Simulation summary

Task: estimate the vdW-DF result for germanium-II.
Answer: unit-cell volume (4 atoms) 87.19 Å³

Task: estimate the SevenNet-l3i5 (machine-learned potential) result for FeCd₄OTe₃Se (P1).
Answer: cell volume (Z = 1) 286.8 Å³

Q: What does HSE06 hybrid DFT give for OsLaRa₂O₆ (Fm-3m) (remark: not the ground state)?
A: The cell volume is 646.3 Å³ and the number of atoms in the cell is 40.

Task: estimate the optB88-vdW result for PbGe₂SSe₂ (P3m1).
Answer: cell volume V 308.1 Å³ and number of atoms in the cell 12

Q: What does r2SCAN+rVV10 give for GaNi₂Mg (P4/mmm)?
A: The unit cell volume (4 atoms) is 50.80 Å³.

Q: What does r2SCAN meta-GGA give for ordered Y₃Sn₀.₅Ge₀.₅C (Fm-3m)?
A: The unit-cell volume is 912.7 Å³ and the number of atoms in the cell is 40.

Q: What does r2SCAN meta-GGA give for Cu₂Ag₂Pt₃ (I4mm)?
A: The cell volume V is 206.5 Å³, the number of atoms in the cell is 14 and the volume per atom is 14.75 Å³.

Task: estimate the r2SCAN meta-GGA result for Hf₅Sb₄ (I4/m).
Answer: unit cell volume 459.4 Å³ and number of atoms in the cell 18